When titanium tetrachloride in P21/c is calculated with r2SCAN+rVV10, the shortest Ti–Cl distance is 2.17 Å. When Li2MoO3(TeO3) in P21/c (on the r2SCAN structure) is calculated with CAM-B3LYP, the calculated electronic band gap is 7.3 eV. When fluorine incorporated on the oxygen sublattice next to beryllium incorporated on the gallium sublattice in β-gallium oxide in C2/m is calculated with PBE0, the pairing energy ((Be_Ga–F_O)^{•} from Be_Ga^{×} + F_O^{•}, positive means attraction) is 0.39 eV and the pairing energy ((Be_Ga–F_O)^{×} from Be_Ga′ + F_O^{•}, positive means attraction) is 1.13 eV. When TlSr2RuO6 in C2/m is calculated with r2SCAN, the Curie–Weiss temperature is -54 K.